First-principles data

| crystal | symmetry | method | result |
|---|---|---|---|
| As₂Cu₃I₂Ta | Cmm2, #35 | PW91 | unit cell volume (Z = 2) 411.1 Å³ |
| Ba₂BiNbO₆ | P4/mmm, #123 | DFT (PBE) | unit cell volume (10 atoms) 162.1 Å³; volume per atom 16.21 Å³ |
| Mo3Sb | Pm-3n | PET-MAD-S 1.6 (machine-learned potential) | unit cell volume (8 atoms) 132.5 Å³ |
| B₃N₄Sc | C2/m, #12 | r2SCAN+D3(BJ) | unit cell volume (Z = 4) 319.1 Å³; volume per atom 9.971 Å³ |
| C₅Si₃Zr₂ | I-4m2, #119 | DFT (r2SCAN) | unit cell volume 252.1 Å³; number of formula units Z 2 |
| N₃NbTaV | P3m1, #156 | DFT (r2SCAN) | unit cell volume 60.83 Å³; number of atoms in the cell 6; volume per atom 10.14 Å³ |
| Ca₃O₆Se | R-3, #148 | DFT (r2SCAN) | unit cell volume (hexagonal axes) 367.7 Å³; number of formula units Z 3 |
| Zn3In2Te6 | R3 | r2SCAN+rVV10 | unit cell volume (hexagonal axes, Z = 3) 1040 Å³ |
| AuGd₃In₃Pt₂ | P-62m, #189 | hybrid DFT (HSE06) | unit cell volume (Z = 1) 202.6 Å³ |
| HoPt | Pnma | DFT (r2SCAN) | unit cell volume (8 atoms) 172.1 Å³ |
| CaCuAuGa2 | I-4m2 | DFT (r2SCAN) | unit cell volume 189.8 Å³; number of formula units Z 2 |
| AsF₄Li₇ | P4/mmm, #123 | DFT (r2SCAN) | unit cell volume 126.4 Å³; number of atoms in the cell 12 |
| AuO₂Sc | R-3m, #166 | DFT-LDA | unit cell volume (hexagonal axes) 158.2 Å³; number of formula units Z 3; volume per atom 13.19 Å³ |
| zinc-blende TeZn | - | MS2 | unit cell volume 222.7 Å³; number of formula units Z 4 |
| As₂K₂LaNa | Ibam, #72 | DFT (r2SCAN) | unit cell volume (24 atoms) 832.1 Å³; volume per atom 34.67 Å³ |
| ordered Al₀.₅Ga₀.₅ | P4/mmm, #123 | DFT (r2SCAN) | unit cell volume (2 atoms) 32.98 Å³ |
| Ba₂F₁₇MoO₄V₃ | P1, #1 | hybrid DFT (HSE06) | unit cell volume (27 atoms) 571.9 Å³ |
| IrMoNbZr | F-43m, #216 | DFT (r2SCAN) | unit cell volume (Z = 4) 273.0 Å³ |
| SiVW | P-62m, #189 | DFT (r2SCAN) | unit cell volume 126.4 Å³; number of atoms in the cell 9 |
| GaS | R3m, #160 | PBE+D3(BJ) | unit cell volume (hexagonal axes, Z = 6) 260.0 Å³ |
| PdNiSi2 | Pmc21 | DFT (PBEsol) | unit cell volume (8 atoms) 105.3 Å³; volume per atom 13.17 Å³ |
| Hf₃OZn | Cmcm, #63 | DFT (r2SCAN) | unit cell volume (Z = 4) 323.4 Å³; volume per atom 16.17 Å³ |
| BiRbS₂ | R-3m, #166 | r2SCAN+rVV10 | unit cell volume (hexagonal axes) 340.1 Å³; number of atoms in the cell 12; volume per atom 28.34 Å³ |
| AlCo₂Mg | I4/mmm, #139 | DFT (PBEsol) | unit cell volume 96.63 Å³; number of atoms in the cell 8 |